At the r2SCAN and r2SCAN+rVV10 level, Ag3VSe4 (P-43m, No. 215) (remark: signs depend on the cell's orientation) shows a Pockels coefficient (r41) of -0.47 pm/V.